First-principles data

hexagonal PaSiB (P-6m2) was studied in DFT (r2SCAN), where its average Bader volume of Pa equals 20.0 Å3, its average Bader volume of Si equals 11.1 Å3 and its average Bader volume of B equals 14.3 Å3. Within r2SCAN+rVV10, triclinic Li3VO4·8H2O (P1) (remark: without LO-TO splitting) is found to have a highest Γ-point phonon frequency of 3337 cm^-1.